First-principles data

According to r2SCAN shifted to the HSE06 gap + spin-orbit coupling, Bi3AsS6 in Cmc21 has a static refractive index n(0) of 3.54, an electronic dielectric constant of 12.5, a n at 589 nm of 4.30, a birefringence Δn at long wavelengths of 0.182, a birefringence at 589 nm of 0.197 and a direct absorption onset at α = 1 μm⁻¹ of 1.51 eV.